Simulation summary

At the DFT-r2SCAN level, trigonal CaGe2 (P-3m1, trigonal) shows an E_hull of 0.0 meV/atom, an atomization energy per atom of 3.84 eV atom⁻¹, a DOS at EF of 0.13 per eV per atom, a bare linear specific-heat coefficient γb of 0.90 mJ/(mol K²) and a mass per unit volume of 4.34 g/cm3.
At the DFT-r2SCAN level, Fe2Ni21B6 (Fm-3m) shows an E_hull of 8 meV/atom, an atomization energy per atom of 5.19 eV atom⁻¹, a DOS at EF of 0.71 per eV per atom, a bare linear specific-heat coefficient γb of 48.4 mJ/(mol K²) and a mass per unit volume of 8.43 g/cm3.